Within AM05, tetragonal ZnAgAu$_{2}$ in P4/mmm, #123 (6 GPa) (remark: without LO-TO splitting) is found to have a highest Γ-point phonon frequency of 198 cm⁻¹.